AuNb₈ [I4/mmm, #139] by r2SCAN meta-GGA → unit cell volume (18 atoms) 322.7 Å³
GaAgMgBa [R3m, #160] by r2SCAN meta-GGA → unit cell volume (hexagonal axes) 340.8 Å³, number of atoms in the cell 12, volume per atom 28.40 Å³
Zn₉Ni₂Ba [I4₁/amd, #141] by r2SCAN+rVV10 → unit cell volume 745.4 Å³, number of atoms in the cell 48, volume per atom 15.53 Å³
GdCs₅S₄ [I-4, #82] by DFT (PBE) → unit cell volume 911.4 Å³, number of atoms in the cell 20, volume per atom 45.57 Å³
BaPt2Au4 [I4/mmm] by SCAN → unit cell volume (Z = 2) 269.8 Å³
Sc2Ga2Al3 [C2/m] by r2SCAN meta-GGA → unit cell volume 249.3 Å³, number of atoms in the cell 14, volume per atom 17.81 Å³
Ag2Cd2InGa [Pm] by HSE06 hybrid DFT (remark: doubtful: it relaxed to a cell whose proportions differ from the given one's by over 8%) → unit cell volume 122.5 Å³, number of formula units Z 1
Al₅In [Pmmm, #47] by WC → unit cell volume (Z = 1) 107.6 Å³, volume per atom 17.93 Å³
Sn₄Ga₂Sr [Pm, #6] by HSE06 hybrid DFT → unit cell volume (7 atoms) 209.7 Å³
AlCu₃O₆ [R-3m, #166] by r2SCAN meta-GGA → unit cell volume (hexagonal axes) 390.9 Å³, number of formula units Z 3
CsBaCO3F [P-6m2] by r2SCAN meta-GGA → unit cell volume 138.7 Å³, number of formula units Z 1
Sn₂AgPd₂Au [P3m1, #156] by AM05 → unit cell volume 105.0 Å³, number of atoms in the cell 6
Li2SiO3 [Cmc21] by HSE06 hybrid DFT → unit cell volume 235.4 Å³, number of formula units Z 4
Rh₇Y₃Si₄ [C2/m, #12] by r2SCAN meta-GGA → unit cell volume (28 atoms) 451.6 Å³
TiTl₄O₄ [I4₁/a, #88] by r2SCAN meta-GGA → unit cell volume 901.1 Å³, number of formula units Z 4
NiRhY₄ [C2/c, #15] by PET-OMat-S (machine-learned potential) → unit cell volume 598.6 Å³, number of atoms in the cell 24